{"formula": "m-ZrO₂", "case": "Hf on the Zr site neighboring interstitial H", "xc": "r²SCAN", "pairing energy (positive if bound) for (Hf_Zr–Hᵢ)• formed from Hf_Zr× + Hᵢ• [eV]": 0.01, "pairing energy (positive if bound) for (Hf_Zr–Hᵢ)′ formed from Hf_Zr× + Hᵢ′ [eV]": 0.02}
{"formula": "tetragonal BaZn₃Al", "sg": "I4mm", "xc": "PBEsol", "(ρλ)_ab [10⁻¹⁶ Ω m²]": 12.29, "(ρλ)_c [10⁻¹⁶ Ω m²]": 15.29, "Poisson's ratio (Hill)": 0.319, "isotropic aggregate VP [km s⁻¹]": 3.801, "polycrystalline transverse sound velocity [km s⁻¹]": 1.961, "elastic-constant Debye temperature TD [K]": 234.8}
{"formula": "Ag2Li2TiS4", "sg": "Cm", "xc": "MS-B86bl", "calculated E_gap [eV]": 1.85}
{"formula": "monoclinic Sc₃CuPt", "sg": "P2/m", "xc": "PET-OMat-S (machine-learned potential)", "E_f [eV atom⁻¹]": -0.58}
{"formula": "tetragonal CuCr₂O₄", "sg": "I4₁/amd", "xc": "r2SCANh", "calculated E_gap [eV]": 1.56}
{"formula": "hexagonal Cs₃Cr₂I₉", "sg": "P6₃/mmc", "xc": "r2SCAN+U+rVV10", "5p-projected electron count per Cs site in the occupied bands": 6.0, "occupied Cs 5p band center relative to the valence band maximum [eV]": -7.55, "3d-projected electron count per Cr site in the occupied bands": 4.7, "occupied Cr 3d band center relative to the valence band maximum [eV]": -2.39, "5p-projected electron count per I site in the occupied bands": 5.4, "occupied I 5p band center relative to the valence band maximum [eV]": -1.67}
{"formula": "orthorhombic CdAs", "sg": "Pbca", "xc": "r2SCAN shifted to the HSE06 gap", "refractive index for 589 nm light polarised parallel to the a-axis": 5.47, "real part of the refractive index for E ∥ b at 589 nm": 4.19, "nc(589 nm)": 4.50}
{"formula": "monoclinic SnGe₇C₄", "sg": "C2", "xc": "r²SCAN", "E_f [eV atom⁻¹]": 0.59}
{"formula": "monoclinic C₉H₉ClO₃", "sg": "P2₁", "xc": "r2SCAN+rVV10", "energy offset between the first and second valence bands [eV]": 0.42}
{"formula": "rhombohedral Cr₂Pd₂C", "sg": "R3̄m", "xc": "r²SCAN", "average volume per atom [Å³ per atom]": 12.2}
{"formula": "rhombohedral HfTa₂MoO₆", "sg": "R3", "xc": "MS-PBEl", "near-Fermi-level density of states (DOS, window half-width ≈ 0.2 eV) [states/eV per atom]": 0.669, "largest atomic spin magnetic moment [μB]": 0.000}
{"formula": "tetragonal Y₂NiMg", "sg": "P4/mmm", "xc": "rMS-RPBEl", "near-Fermi-level density of states (DOS, window half-width ≈ 0.2 eV) [states/eV per atom]": 0.705}